Simulation summary

Calculations on Fe4Mo (P-1) with r2SCAN+rVV10 (remark: doubtful; another spin order may be lower) yield a net moment per formula unit of 8.96 μB. With DFT-r2SCAN, we obtain for V2Ni2AgO8 (P21/c) (remark: another spin order may be lower) a magnetic moment of 4.99 μB/formula unit. Calculations on MgMnIn4Se8 (R3m) with DFT-PBEsol (remark: doubtful; other calculations of this phase find no net moment) yield a total magnetic moment per formula unit of 4.83 μB. With r2SCAN0, we obtain for CrCa7Sr8O16 (P-1) a total spin moment per formula unit of 4.00 μB. Calculations on SnSrBa (Pnma) with DFT-HSE06 yield a magnetic moment of 0.00 μB/formula unit. Calculations on CaAl2Si2-type Mg2BaAs2 with DFT-PBE yield a net moment of 0.00 μB/formula unit. With DFT-PBE, we obtain for PdRhAs (P-62m) a total spin moment of 0.00 μB/formula unit. With WC, we obtain for FeMn3Sc2 (P63/mmc) a total spin moment of 1.38 μB per formula unit. Calculations on chalcopyrite CuAlSe2 (I-42d) with HSE06+D3 yield a net moment m per formula unit of 0.00 μ_B. With DFT-HSE06, we obtain for WLaBaLiO6 (P21) a net moment per formula unit of 0.00 μB. Calculations on NpYGe2O8 (I-4m2) with DFT-r2SCAN yield a net moment m per formula unit of 2.00 μ_B. With DFT-r2SCAN, we obtain for V2NbHfO8 (P2) (remark: another spin order may be lower) a net moment per formula unit of 3.0 μB. Calculations on Ag2HgI4 (I-4) with DFT-PBE yield a magnetic moment per formula unit of 0.00 μB. Calculations on Cu3Sb (P63/mmc) with r2SCAN+rVV10 yield a magnetic moment of 0.00 μB per formula unit. Calculations on MoIn2O5 (Cc) with r2SCAN+U (remark: the magnetic order is undecided) yield a magnetic moment per formula unit of 2.0 μB. With DFT-r2SCAN, we obtain for V3Ga2MgO8 (C2/m) a magnetic moment of 0.00 μB per formula unit. With r2SCAN+rVV10, we obtain for Hg2GaBi (I-42d) a net moment of 0.00 μB/formula unit. Calculations on TiYO3 (R3c) with DFT-r2SCAN yield a net moment m per formula unit of 1.0 μ_B. Calculations on MnSr2TeO6 (Fm-3m) with BEEF-vdW (remark: not the ground state) yield a total magnetic moment per formula unit of 5.0 μB. Calculations on Ag2CaSi2 (I4/mmm) with DFT-r2SCAN yield a magnetic moment of 0.00 μB/formula unit. With DFT-r2SCAN, we obtain for InNi4Zr (F-43m) a total spin moment of 0.23 μB per formula unit. With DFT-r2SCAN, we obtain for antifluorite Na2O a magnetic moment per formula unit of 0.00 μB. With DFT-PBE, we obtain for ErSeI (Pmmn) (remark: 4f moments left out) a magnetic moment of 0.00 μB per formula unit. With HSEsol, we obtain for Ag3CsS2 (R-3m) a net magnetic moment of 0.00 μB per formula unit. Calculations on NiMnGe (P63/mmc) with DFT-HSE06 (remark: other calculations of this phase find no net moment) yield a total moment μ_tot of 4.04 μB per formula unit. Calculations on layered perovskite MgRb2F4 with r2SCAN+rVV10 yield a total magnetic moment per formula unit of 0.00 μB. Calculations on Co2Y3La (C2/m) with DFT-r2SCAN yield a net moment m per formula unit of 0.69 μ_B. With vdW-DF2, we obtain for VOCl (Pmmn) (remark: in its own antiferromagnetic order) a total moment μ_tot of 0.00 μB per formula unit. With DFT-r2SCAN, we obtain for ScSr2O4 (I4/mmm) a total spin moment of 1.00 μB/formula unit. Calculations on Sc3KS4 (R-3m) with r2SCAN+rVV10 yield a net magnetic moment of 0.00 μB per formula unit. Calculations on cubic quadruple perovskite Mn7PrO12 with r2SCAN+U (remark: 4f moments left out) yield a magnetic moment per formula unit of 28.0 μB. Calculations on Zn3NiRbF9 (P-6c2) with PBE+U (remark: another spin order may be lower) yield a net magnetic moment of 2.00 μB/formula unit.